- CaIrAs (space group I41md): r2SCAN meta-GGA density of states at the Fermi energy 0.44 per eV per atom
- Cd2ZnS3 (space group Pmn21), neutral Zn-on-Cd antisite (site 2 of 2), 24-atom cell: HSE06 hybrid DFT calculated largest spacing between adjacent energy levels near the Fermi level 2.182 eV, calculated E_LUMO − E_HOMO 2.182 eV